Computed values

With r²SCAN, we obtain for Fe6Mg7LiTe14 (P-3, trigonal) (remark: the magnetic order is undecided) a magnetic moment per formula unit of 0.18 μB.